Computed values

| Formula | Symmetry | Method | Result |
|---|---|---|---|
| Ba3SrNi2O8 | Amm2 | PBEsol | cell volume V 385.0 Å³; number of formula units Z 2 |
| SrAu2O4 | I4_1/a, No. 88 | r2SCAN | unit cell volume 393.1 Å³; number of atoms in the cell 28 |
| Ti2Fe3Al | P4/mmm | WC | unit cell volume (Z = 1) 73.06 Å³; volume per atom 12.18 Å³ |
| Zr2Co5AlB2 | P4/mbm, No. 127 | r2SCAN | cell volume 229.8 Å³; number of formula units Z 2 |
| Pd3Au | Cmmm, No. 65 | r2SCAN | unit-cell volume 125.0 Å³; number of formula units Z 2 |
| CsZn4Ga5Te3Se3S6 | P1, No. 1 | r²SCAN+rVV10 | conventional cell volume (22 atoms) 542.7 Å³ |
| Ba5BeTa24O66 | P3, No. 143 | r2SCAN | volume of the unit cell (96 atoms) 1278 Å³; volume per atom 13.31 Å³ |
| LiMg2Pt | Fm-3m, No. 225 | PBE | conventional cell volume 267.7 Å³; number of formula units Z 4; volume per atom 16.73 Å³ |